Simulation summary

tetragonal CdGa₂S₄ (cadmium thiogallate) (I4̄) by HSE06+D3 -> magnetic moment 0.00 μB per formula unit
Ac3N3Br (R-3) by r2SCAN+rVV10 -> magnetic moment 0.16 μB per formula unit